Crystal; Space group; Case; Method; Remark; Result
MoN2; P63/mmc; Mo vacancy, in equilibrium with the phases into which the crystal would decompose; r2SCAN with HSE06 band edges; further charges may be stable; formation energy ΔE_f with the Fermi level at the center of the bandgap 5.09 eV
C2N4Ti3V3; P3m1; -; MACE-MPA-0 (machine-learned potential); -; "VRH shear modulus G 153.6 GPa; isotropic Young's modulus in the Voigt–Reuss–Hill (VRH) scheme 389.2 GPa; stiffness matrix element C11 477.3 GPa; stiffness matrix element C12 169.4 GPa; stiffness matrix element C13 191.5 GPa; stiffness matrix element C33 446.1 GPa"